DFT results

Q: What does PBEsol+DMFT give for Ir3Ag3Co2 (space group Amm2, No. 38)?
A: The coefficient of the T-linear term in the electronic heat capacity is 62.936 mJ/(mol K²).

Q: What does r²SCAN give for Zr3Y (space group Pmmn, No. 59)?
A: The ΔE_hull is 77 meV per atom, the atomisation energy per atom is 5.22 eV atom⁻¹, the Fermi-level density of states is 0.74 per eV per atom, the Sommerfeld constant without mass enhancement is 7.00 mJ/(mol K²) and the ρ is 5.94 g cm⁻³.

Task: estimate the r2SCAN, harmonic result for PtBa (space group Cmcm, No. 63).
Answer: DFT (r2SCAN) vibrational entropy at T = 298 K 106.6 J/(mol K), ω_max(Γ) (r2SCAN, no LO-TO splitting) 110 cm⁻¹, wavenumber of the largest imaginary mode at the r²SCAN level (written as negative, 0 if absent) 0 cm⁻¹, r2SCAN frequency of the lowest optical mode at Γ (negative values denote imaginary frequencies) 55 cm⁻¹, first moment of the normalized r2SCAN phonon density of states 71 cm⁻¹ and phonon zero-point energy computed with the r2SCAN functional 13.3 meV per atom

Task: estimate the r²SCAN result for Co4NiIr4 (space group I4/mmm).
Answer: ΔE_hull 54 meV per atom, atomisation energy per atom 5.74 eV atom⁻¹, Fermi-level density of states 0.99 per eV per atom, Sommerfeld constant without mass enhancement 20.97 mJ/(mol K²), ρ 15.8 g cm⁻³ and E_form (SOC) 0.034 eV atom⁻¹

Task: estimate the r²SCAN result for Ag2FeLa5 (space group Pbam, No. 55).
Answer: ΔE_hull 73 meV per atom, atomisation energy per atom 3.82 eV atom⁻¹, Fermi-level density of states 0.82 per eV per atom, Sommerfeld constant without mass enhancement 15.52 mJ/(mol K²) and ρ 6.82 g cm⁻³

Q: What does harmonic phonons in HSE06 (as a correction to r2SCAN's) give for Ge3P4 (space group P-43m, No. 215)?
A: The S_vib (298 K, HSE06) is 181.3 J/(mol K), the heat capacity at 298 K in the harmonic approximation (HSE06) is 152.6 J/(mol K), the upper-to-lower edge frequency ratio of the lowest phonon band gap (HSE06, 1 if no gap) is 1.09, the HSE06 hybrid-functional frequency of the top Gamma-point mode excluding the LO shift is 382 cm⁻¹, the frequency of the most unstable phonon mode in HSE06 (negative, or 0 if all modes are stable) is 0 cm⁻¹ and the lowest ω_opt(Γ) from HSE06 (< 0 if imaginary) is 107 cm⁻¹.

Q: What does r²SCAN give for Ga2P3O9F3 (space group P63/m)?
A: The 50 K vibrational entropy is 22 J/(mol K), the 100 K vibrational entropy is 78 J/(mol K), the 200 K vibrational entropy is 194 J/(mol K), the 298 K vibrational entropy is 292 J/(mol K), the 600 K vibrational entropy is 518 J/(mol K) and the 1000 K vibrational entropy is 714 J/(mol K).

Task: estimate the r²SCAN result for ZrTiBi (space group Cmcm).
Answer: ΔE_hull 113 meV per atom, atomisation energy per atom 4.48 eV atom⁻¹, Fermi-level density of states 0.52 per eV per atom, Sommerfeld constant without mass enhancement 3.69 mJ/(mol K²), ρ 8.95 g cm⁻³ and E_form (SOC) -0.223 eV atom⁻¹

Q: What does a learned potential, harmonic, at constant volume, without any electrons' part, on a structure that the potential relaxed and DFT didn't give for Ga2SiS (space group I-42d, No. 122)?
A: The harmonic heat capacity at 298 K by a learned potential is 88.4 J/(mol K).

Task: estimate the r²SCAN result for Zn2Ag6Mg (space group C2/c, No. 15).
Answer: ΔE_hull 37 meV per atom, atomisation energy per atom 2.47 eV atom⁻¹, Fermi-level density of states 0.26 per eV per atom, Sommerfeld constant without mass enhancement 5.49 mJ/(mol K²) and ρ 8.83 g cm⁻³

Task: estimate the r2SCAN+U result for MgTiWP3O12 (space group Cc, No. 9).
Answer: heat capacity at constant volume (50 K) 41 J/(mol K), heat capacity at constant volume (100 K) 117 J/(mol K), heat capacity at constant volume (200 K) 227 J/(mol K), heat capacity at constant volume (298 K) 293 J/(mol K), heat capacity at constant volume (600 K) 389 J/(mol K) and heat capacity at constant volume (1000 K) 423 J/(mol K)

Q: What does PBEsol+DMFT give for CoAgCu4 (space group C2/m) (2 + 2 superlattice)?
A: The coefficient of the T-linear term in the electronic heat capacity is 25.686 mJ/(mol K²).

Task: estimate the r²SCAN result for CoYGe2 (space group Cmcm, No. 63).
Answer: 50 K vibrational entropy 12.4 J/(mol K), 100 K vibrational entropy 44.0 J/(mol K), 200 K vibrational entropy 97.2 J/(mol K), 298 K vibrational entropy 133.2 J/(mol K), 600 K vibrational entropy 200.4 J/(mol K) and 1000 K vibrational entropy 251.2 J/(mol K)

Task: estimate the PBEsol+DMFT result for L12 Pd3Sn (space group Pm-3m) (-3% biaxial strain in the (111) plane).
Answer: coefficient of the T-linear term in the electronic heat capacity 1.468 mJ/(mol K²)

Task: estimate the r2SCAN+U result for RuCuBa2O6 (space group I4/mmm, No. 139).
Answer: ΔE_hull 27 meV per atom, Fermi-level density of states 0.51 per eV per atom, Sommerfeld constant without mass enhancement 12.0 mJ/(mol K²) and ρ 6.76 g cm⁻³

Task: estimate the PBEsol+DMFT result for Au5Ti3 (space group P4/mmm, No. 123) (+1.5% shear deformation between [001] and [100]).
Answer: coefficient of the T-linear term in the electronic heat capacity 26.496 mJ/(mol K²)

Q: What does r²SCAN give for Co3Sc2Ge4 (space group Cmce, No. 64)?
A: The ΔE_hull is 18 meV per atom, the atomisation energy per atom is 4.67 eV atom⁻¹, the Fermi-level density of states is 0.41 per eV per atom, the Sommerfeld constant without mass enhancement is 8.73 mJ/(mol K²) and the ρ is 7.11 g cm⁻³.

Q: What does r²SCAN give for Rh2CrV (space group P4/mmm, No. 123)?
A: The ΔE_hull is 47 meV per atom, the atomisation energy per atom is 5.04 eV atom⁻¹, the Fermi-level density of states is 0.67 per eV per atom, the Sommerfeld constant without mass enhancement is 6.32 mJ/(mol K²) and the ρ is 9.53 g cm⁻³.

Q: What does r2SCAN+rVV10 give for BaGeAs (space group P-6m2)?
A: The ΔE_hull is 166 meV per atom, the atomisation energy per atom is 3.88 eV atom⁻¹, the Fermi-level density of states is 0.40 per eV per atom, the Sommerfeld constant without mass enhancement is 2.85 mJ/(mol K²) and the ρ is 5.50 g cm⁻³.

Q: What does r2SCAN+rVV10 give for amorphous Ge29As12Te59 (remark: a learned potential made the glass)?
A: The vibrational entropy at 300 K is 5.53 k_B per atom and the E_ZPE is 21.3 meV per atom.

Task: estimate the r²SCAN result for Au4Cu3 (space group C2/m, No. 12).
Answer: ΔE_hull 78 meV per atom, atomisation energy per atom 3.60 eV atom⁻¹, Fermi-level density of states 0.28 per eV per atom, Sommerfeld constant without mass enhancement 4.55 mJ/(mol K²), ρ 15.1 g cm⁻³ and E_form (SOC) 0.015 eV atom⁻¹

Task: estimate the r²SCAN result for Zn2NiBa (space group Cmcm, No. 63).
Answer: ΔE_hull 9 meV per atom, atomisation energy per atom 2.62 eV atom⁻¹, Fermi-level density of states 0.53 per eV per atom, Sommerfeld constant without mass enhancement 4.96 mJ/(mol K²) and ρ 6.30 g cm⁻³

Q: What does a learned potential, harmonic, on a structure that the potential relaxed and DFT didn't give for VO2F (space group Cc, No. 9)?
A: The ω_upper/ω_lower of the lowest phonon gap (MLIP, 1 if none) is 1.04, the MLIP zero-point energy E_ZPE is 75.5 meV per atom and the vibrational entropy at 298 K from a machine-learning potential is 72.8 J/(mol K).

Task: estimate the r²SCAN result for GaZnY (space group Immm, No. 71).
Answer: ΔE_hull 38 meV per atom, atomisation energy per atom 3.45 eV atom⁻¹, Fermi-level density of states 0.57 per eV per atom, Sommerfeld constant without mass enhancement 4.05 mJ/(mol K²) and ρ 6.17 g cm⁻³